With r2SCAN meta-GGA, we obtain for Na4Ge2Se (space group Fd-3m, #227) a magnetic moment of 0.00 μB per formula unit.
Calculations on FeSi-type PdAl with r2SCAN meta-GGA yield a magnetic moment of 0.00 μB per formula unit.
With r2SCAN meta-GGA, we obtain for CaCuBi (space group F-43m) a magnetic moment of 0.00 μB per formula unit.
Calculations on LaSiAsPH (space group Pca2_1, #29) with r2SCAN meta-GGA yield a magnetic moment of 0.00 μB per formula unit.
With r2SCAN+rVV10, we obtain for GdIrBr6 (space group C2, #5) a magnetic moment of 7.00 μB per formula unit.
With r2SCAN meta-GGA, we obtain for Ti3Ga2 (space group R-3m, #166) (remark: another spin order may be lower) a magnetic moment of 1.37 μB per formula unit.
Calculations on Fe5PtNi2 (space group I4/mmm) with AM05 yield a magnetic moment of 14.71 μB per formula unit.
Calculations on K2SeO3 (space group P-3) with HSE06 hybrid DFT yield a magnetic moment of 0.00 μB per formula unit.
Calculations on Pb2SnO4 (space group P42/mbc) with HSE06 hybrid DFT yield a magnetic moment of 0.00 μB per formula unit.
Calculations on NaV2O4 (space group C2/c, #15) with r2SCAN+rVV10 yield a magnetic moment of 3.00 μB per formula unit.
With r2SCAN meta-GGA, we obtain for MgTiNi (space group P4/nmm) a magnetic moment of 0.00 μB per formula unit.
With HSE06 hybrid DFT, we obtain for magnesium germanium diarsenide (space group I-42d, #122) a magnetic moment of 0.00 μB per formula unit.
With rSCAN, we obtain for zinc-blende nickel monoxide (space group F-43m, #216) (remark: another spin order may be lower) a magnetic moment of 2.0 μB per formula unit.
With PBE+U, we obtain for Cu2Mn2OF6 (space group Fd-3m, #227) (remark: another spin order may be lower) a magnetic moment of 11.1 μB per formula unit.
With r2SCAN meta-GGA, we obtain for Lu4HfO8 (space group Cmc2_1, #36) a magnetic moment of 0.00 μB per formula unit.
Calculations on BeGa2O4 (space group I-42d) with r2SCANh yield a magnetic moment of 0.00 μB per formula unit.
With r2SCAN meta-GGA, we obtain for BeB3O5F (space group P21) a magnetic moment of 0.00 μB per formula unit.
With WC, we obtain for CuZrO3 (space group R3) (remark: not the ground state) a magnetic moment of 0.00 μB per formula unit.
With r2SCAN meta-GGA, we obtain for PtNi4 (space group C2/m) (remark: doubtful: the cells may be in different spin or electronic states, so their differences needn't come from the stated change; another spin order may be lower) a magnetic moment of 3.35 μB per formula unit.
With r2SCAN+rVV10, we obtain for KNi2P2 (space group Cmcm, #63) a magnetic moment of 0.00 μB per formula unit.
With HSE06+D3, we obtain for Ag2HgGeSe3S (space group Cm, #8) a magnetic moment of 0.00 μB per formula unit.
With r2SCAN+U+rVV10, we obtain for Rb2LiMnBr6 (space group P-3m1, #164) a magnetic moment of 4.0 μB per formula unit.
Calculations on Fe3NiAs4 (space group Pmc2_1, #26) with r2SCAN meta-GGA yield a magnetic moment of 0.00 μB per formula unit.
With r2SCAN meta-GGA, we obtain for Ti3MnCo4Sn3Sb (space group P-43m, #215) a magnetic moment of 0.80 μB per formula unit.
With HSE06+D3, we obtain for SrPd7Se16O40 (space group P-1, #2) a magnetic moment of 0.00 μB per formula unit.
With r2SCAN meta-GGA, we obtain for ScRh2In (space group I4/mmm) a magnetic moment of 0.00 μB per formula unit.
Calculations on K2HfS3 (space group Cmc2_1, #36) with DFT (PBE) yield a magnetic moment of 0.00 μB per formula unit.
With r2SCAN meta-GGA, we obtain for Ir5Si4 (space group P4/m, #83) a magnetic moment of 0.00 μB per formula unit.
With r2SCAN+rVV10, we obtain for GaSb2Te2Cl4 (space group P-1, #2) a magnetic moment of 0.00 μB per formula unit.
Calculations on HfVH4 (space group R-3m, #166) with DFT (PBE) (remark: doubtful; another spin order may be lower) yield a magnetic moment of 1.37 μB per formula unit.
With r2SCAN+rVV10, we obtain for C22H34N2Ni2O20 (space group P-1) a magnetic moment of 0.00 μB per formula unit.
With DFT (PBE), we obtain for ZnMn2O4 (space group I41/amd) (remark: in its own antiferromagnetic order) a magnetic moment of 0.00 μB per formula unit.